Compound & Space group & Theory & Remark & Result \\
\hline
Cd$_{2}$SiS$_{4}$ & I$\bar{4}$2m & DFT-PBEsol & - & unit cell volume 335.1 Å³; number of formula units Z 2 \\
PbGe$_{2}$SeTe$_{2}$ & I4/mmm & DFT (r2SCAN) & - & conventional cell volume 333.0 Å³; number of formula units Z 2; volume per atom 27.75 Å³ \\
MgPb2S2Se & I4/mmm & DFT-PBEsol & - & conventional cell volume 288.3 Å³; number of formula units Z 2; volume per atom 24.03 Å³ \\
KTi6C4O4 & P21/m & DFT (r2SCAN) & - & unit cell volume 360.0 Å³; number of formula units Z 2; volume per atom 12.00 Å³ \\
Ag$_{2}$Ta$_{5}$Hf & P$\bar{4}$m2 & PET-OMAD-S (machine-learned potential) & - & cell volume V 141.8 Å³; number of atoms in the cell 8 \\
AlAgC$_{4}$N$_{4}$ & P$\bar{4}$3m & DFT (r2SCAN) & - & conventional cell volume (Z = 1) 236.0 Å³ \\
AgAuHg2Te2I2 & Pmc21 & PET-OMAD-S (machine-learned potential) & - & cell volume V (16 atoms) 527.3 Å³; volume per atom 32.96 Å³ \\
InLi$_{3}$ & Fm$\bar{3}$m & DFT-PBE & - & volume of the conventional unit cell 293.3 Å³; number of atoms in the cell 16 \\
BaIr3B2 & P6/mmm & AM05+U & - & volume of the unit cell (Z = 1) 83.66 Å³ \\
Bi$_{3}$IrRh$_{2}$Hf$_{3}$ & I$\bar{4}$m2 & DFT-PBE & - & conventional cell volume 400.5 Å³; number of formula units Z 2; volume per atom 22.25 Å³ \\
AgLaMgCa & F$\bar{4}$3m & DFT (r2SCAN) & - & unit cell volume 456.6 Å³; number of formula units Z 4; volume per atom 28.54 Å³ \\
SnGe$_{5}$Si$_{4}$ & P1 & hybrid DFT (HSE06) & - & conventional cell volume (10 atoms) 226.3 Å³ \\
ZnCu$_{2}$SiSe$_{2}$Te$_{2}$ & Fmm2 & DFT (r2SCAN) & - & cell volume 761.8 Å³; number of formula units Z 4 \\
SrLaIn2 & P21/m & DFT (r2SCAN) & - & conventional cell volume 277.8 Å³; number of atoms in the cell 8 \\
RhCoAl2 & Fm-3m & DFT (r2SCAN) & - & cell volume 197.0 Å³; number of atoms in the cell 16 \\
W$_{2}$GaCuO$_{6}$ & R3 & DFT-PBEsol & - & cell volume V (hexagonal axes, Z = 3) 312.4 Å³ \\
CaCu5-type Ni$_{5}$La & - & DFT (LDA) & - & unit cell volume (6 atoms) 79.26 Å³ \\
In3BN2P2 & P3m1 & AM05 & - & unit cell volume 134.6 Å³; number of atoms in the cell 8 \\
Nb$_{6}$Ta$_{2}$Ti & C2/m & DFT-PBEsol & - & volume of the conventional unit cell (Z = 2) 313.6 Å³; volume per atom 17.42 Å³ \\
Ag$_{2}$S & Cmcm & hybrid DFT (HSE06) & doubtful: it relaxed to a cell whose proportions differ from the given one's by over 8% & unit cell volume (Z = 4) 269.1 Å³ \\
Zr3TiS8 & R-3m & DFT-PBEsol & - & volume of the unit cell (hexagonal axes) 780.5 Å³; number of atoms in the cell 36 \\
In$_{4}$CsCl$_{5}$ & I4/m & PET-OMAD-S (machine-learned potential) & - & conventional cell volume 655.6 Å³; number of atoms in the cell 20; volume per atom 32.78 Å³ \\
ScLaO$_{2}$S & P4mm & DFT-PBEsol & - & unit cell volume (Z = 1) 89.39 Å³ \\
GeHPO$_{3}$·H$_{2}$O & P1 & DFT (r2SCAN) & - & unit-cell volume 106.1 Å³; number of atoms in the cell 9 \\
Ti$_{2}$SbTe & P$\bar{6}$m2 & DFT-PBEsol & - & unit cell volume (4 atoms) 84.28 Å³ \\
GaRbP$_{2}$ & P2$_{1}$ & DFT (r2SCAN) & - & unit cell volume 210.3 Å³; number of atoms in the cell 8 \\
InAl4AsPSb3 & Cm & MACE-MPA-0 (machine-learned potential) & - & cell volume V (20 atoms) 545.0 Å³ \\
BaTeF6 & C2 & PET-MAD-S 1.6 (machine-learned potential) & - & volume of the unit cell (Z = 2) 267.9 Å³; volume per atom 16.75 Å³ \\
SnTi$_{2}$PbO$_{6}$ & Amm2 & SevenNet-l3i5 (machine-learned potential) & - & unit-cell volume (Z = 2) 286.6 Å³; volume per atom 14.33 Å³ \\
rhombohedral Na2ScO6Br & R-3 & DFT-PBEsol & - & conventional cell volume (hexagonal axes, 30 atoms) 328.3 Å³ \\
In$_{3}$Ta$_{2}$Zr$_{4}$N$_{3}$ & C2/c & DFT (r2SCAN) & - & conventional cell volume (Z = 4) 794.9 Å³ \\
V$_{3}$ScO$_{9}$ & C2/m & r²SCAN+U & - & volume of the conventional unit cell 615.7 Å³; number of atoms in the cell 52 \\